Calculated properties

* hexagonal MgCuGa (P-62m): r2SCAN meta-GGA volume-normalised absorption cross-section of a small spherical particle in water over 400–700 nm 9.3 μm²/μm³, volume-normalised absorption cross-section of a small spherical particle in water over 700–1350 nm 3.6 μm²/μm³
* Ti5Ni4Ir (P4/mmm): r2SCAN meta-GGA average Bader charge of Ti 1.36 e, average Bader charge of Ni -1.30 e, average Bader charge of Ir -1.60 e
* rhombohedral CaFe2Ti2(PO4)6 (R3): r2SCAN+U average Bader charge of Ca 1.70 e, average Bader charge of Fe 2.10 e, average Bader charge of Ti 2.51 e, average Bader charge of P 3.90 e, average Bader charge of O -1.43 e
* orthorhombic CaAg2ZnIn (Imm2): r2SCAN meta-GGA unscreened Drude plasma energy 6.20 eV, lowest unscreened intraband plasma energy over electric-field directions 6.13 eV, lowest plasmon frequency 10.06 eV, plasmonic FOM (−Re ε/Im ε) at 633 nm 1.3, solar absorptance at zero transmittance 25 %, VLT (10 nm film) 35 %
* TaMoS2Se2, 2D sheet, +4% uniaxial strain along a shortest lattice vector: HSE06 hybrid DFT (remark: doubtful) electron work function 6.07 eV
* La2WN4 (Fddd), electrons: r2SCAN + SOC Seebeck coefficient α for a doping density of 1e+18/cm³ at 300 K -402 uV/K, Seebeck coefficient α for a doping density of 1e+19/cm³ at 300 K -211 uV/K, Seebeck coefficient α for a doping density of 1e+20/cm³ at 300 K -68 uV/K
* ScMnNiGe2 (I-4m2): r2SCAN meta-GGA magnitude of the Mn quadrupole coupling constant 4.01 MHz, Mn NQR frequency ν_NQR (highest line) 1.11 MHz, main component V_zz of the EFG tensor at Ni 2.25 ×10²¹ V/m², Ni-site field-gradient asymmetry parameter 0.47, magnitude of the Ni quadrupole coupling constant 8.80 MHz, Ni NQR frequency ν_NQR (highest line) 4.55 MHz
* NiV2O6 (P-1): r2SCAN+U (remark: the magnetic order is undecided) maximum local magnetic moment 1.67 μB, saturation magnetic polarisation J_s 0.24 T, E(lowest non-FM order) − E(FM) -1 meV per magnetic atom